Calculated properties

DFT-PBEsol predicts that In2ScLaO6 (space group R-3) (uniaxial strain ∥ [11-20]: -1.6%) has a lowest zone-centre optic mode frequency (negative when imaginary) of 103.5 cm⁻¹, a mean high-frequency relative permittivity of 4.247 and a n∞ (orientational average) of 2.061. DFT-r2SCAN gives Zn2PdMg (space group I4/mmm) a lowest zone-centre optic mode frequency (negative when imaginary) of 117.7 cm⁻¹, an ab-plane electron-phonon resistivity at 300 K of 6.558 μΩ-cm, a c-axis resistivity due to electron-phonon scattering at 300 K of 11.25 μΩ-cm, an EPC constant λ of 0.279 and an electron mean free path at 300 K of 17.55 nm.